We ran DFT (PBE) on Gd2Pt17 (P-6m2, No. 187) and found that its conventional cell volume is 342.6 Å³ and its number of formula units Z is 1. We ran MACE-MPA-0 (machine-learned potential) on Y8CoAg2 (C2/m) and found that its conventional cell volume (Z = 2) is 587.1 Å³ and its volume per atom is 26.69 Å³. We ran DFT (PBEsol) on Al2GeS (I-42d, No. 122) and found that its conventional cell volume is 350.9 Å³ and its number of atoms in the cell is 16. When kesterite CZTSe (I-4, No. 82) is calculated with DFT (PBE), the conventional cell volume (Z = 2) is 389.4 Å³.